Calculated properties

Q: What does r2SCAN give for BiPtRhIrO6 (space group P2/m)?
A: The cell volume V (Z = 1) is 120.8 Å³.

Task: estimate the r2SCAN result for CdS (space group R3m).
Answer: unit cell volume (hexagonal axes, Z = 15) 763.9 Å³ and volume per atom 25.46 Å³

Task: estimate the MACE-MPA-0 (machine-learned potential) result for Sr2HfNbO6 (space group P4/mmm).
Answer: unit cell volume 139.3 Å³ and number of formula units Z 1

Task: estimate the BEEF-vdW result for B2 ScAg.
Answer: unit cell volume (2 atoms) 41.40 Å³